DFT results

Ti3Co4 (I4/mmm)
functional: PBEsol
remark: another spin order may be lower
net magnetisation per formula unit: 4.54 Bohr magnetons

Hf6FeBi2 (P-62m)
functional: r²SCAN
net moment per formula unit: 1.38 μB

CrBO3 (Pnma)
functional: HSE06
magnetic moment: 0.00 μB/formula unit

GdTlTe2 (R-3m)
functional: HSE06
remark: other calculations of this phase find no net moment
magnetic moment per formula unit: 7.0 μB